Calculated properties

r2SCAN gives orthorhombic perovskite calcium zirconium trioxide (T = 300 K) a frequency below which heat is carried (50%) of 79 cm-1 and a frequency below which heat is carried (90%) of 272 cm-1.
r2SCAN+U predicts that Mn(CO3)2 in P21/c (at 300 K) has a frequency below which heat is carried (50%) of 81 cm-1 and a frequency below which heat is carried (90%) of 212 cm-1.
r2SCAN gives platinum(IV) fluoride in Fdd2, orthorhombic (T = 600 K) a frequency below which heat is carried (50%) of 38 cm-1 and a frequency below which heat is carried (90%) of 112 cm-1.
r2SCAN gives N<sub>3</sub>WY in P2<sub>1</sub>/m, monoclinic (T = 300 K) a frequency below which heat is carried (50%) of 60 cm-1 and a frequency below which heat is carried (90%) of 170 cm-1.
r2SCAN gives GeIn<sub>2</sub>S<sub>4</sub> in Pnma, orthorhombic (T = 300 K) a frequency below which heat is carried (50%) of 36 cm-1 and a frequency below which heat is carried (90%) of 95 cm-1.
r2SCAN+rVV10 predicts that CrMo<sub>2</sub>S<sub>4</sub>Se<sub>2</sub> in R3m, rhombohedral (T = 300 K) has a frequency below which heat is carried (50%) of 91 cm-1 and a frequency below which heat is carried (90%) of 167 cm-1.
r2SCAN+rVV10 gives AsCrSe<sub>3</sub> in Pnma, orthorhombic (T = 600 K) a frequency below which heat is carried (50%) of 57 cm-1 and a frequency below which heat is carried (90%) of 120 cm-1.
r2SCAN predicts that AlBaFO<sub>4</sub>Sr<sub>2</sub> in I4/mcm, tetragonal (T = 300 K) has a frequency below which heat is carried (50%) of 64 cm-1 and a frequency below which heat is carried (90%) of 284 cm-1.